Crystal, Symmetry, Method, Total (electronic + ionic) dielectric constant used for polaron modeling
GaInO₃, "Ibca, No. 73", DFT (r2SCAN), 13.4